Calculated properties

Bi3Co gate electrode on a-HfSiO4; r2SCAN (remark: a learned potential made the glass); work function of the parted electrode: 4.00 eV; unrelaxed work of separation: 0.145 J/m²
AuAsS in Pca21, N substituting for S, optimal growth conditions for forming the defect; r2SCAN+rVV10 with HSE06 band edges; formation energy with Fermi level in mid gap: 3.08 eV
Ca3AlP3 in Cmce; r2SCAN; r2SCAN gap without the coupling: 1.48 eV
In3Al2N2Sb3 in R3m; PBEsol; volume: 24 Å³ per atom
cubic RbPbF3, free holes; r2SCAN + spin-orbit coupling; Seebeck coefficient at 900 K (doping 1e+18 per cm³): 504 μV/K; Seebeck coefficient at 900 K (doping 1e+19 per cm³): 308 μV/K; Seebeck coefficient at 900 K (doping 1e+20 per cm³): 136 μV/K
Cu2HfSe3 in C2/m, Nb substituting for Hf; HSE06; transition level above valence band (+1/0): 0.42 eV; transition level below conduction band (+1/0): 0.85 eV
P21/c HfO2 (10-1) with a P-3m1 MgBr2 (0001) overlayer; r2SCAN+rVV10; work of separation: 0.275 J/m²; shortest distance across: 2.94 Å; interface dipole: -0.648 eV
Au2P2TeSe3 in P1; HSE06+D3(BJ); bulk modulus: 43 GPa